At the r2SCAN meta-GGA level, the nickel cobalt selenide Ni₂CoSe₄ (Cm, No. 8) shows a magnetic moment of 0.03 μB/atom.
At the r2SCAN meta-GGA level, GdWO₄Cl (C2/m, No. 12) (remark: the magnetic order is undecided) shows a magnetic moment of 0.00 μB/atom.